MnZn2Ga (P4/mmm) / DFT (r2SCAN) / magnitude of CQ(Zn): 7.73 MHz / highest NQR transition frequency for Zn: 2.28 MHz / principal EFG component Vzz at the Ga site: 4.87 ×10²¹ V/m² / Ga-site field-gradient asymmetry parameter: 0.00 / magnitude of CQ(Ga): 20.1 MHz / highest NQR transition frequency for Ga: 10.1 MHz
HfMoO4 (I41/amd) / r2SCAN+U / magnitude of CQ(Mo): 0.795 MHz / highest NQR transition frequency for Mo: 0.239 MHz / principal EFG component Vzz at the O site: -3.22 ×10²¹ V/m² / O-site field-gradient asymmetry parameter: 0.93 / magnitude of CQ(O): 1.99 MHz / highest NQR transition frequency for O: 0.533 MHz